{"compound": "Al6N3PAs2", "space_group": "P3m1", "method": "DFT (r2SCAN)", "remark": "doubtful: the result may have an error that comes from the set-up or the analysis", "d_avg (Al site to first-shell neighbours) [Å]": 2.121}